Calculated properties

Task: estimate the DFT (PBEsol) result for LiCo2IO6 in R3 (under biaxial strain of +1.5% in the (10-10) plane, other dimensions fixed).
Answer: average in-plane normal stress (+ tensile, − compressive) 4.502 GPa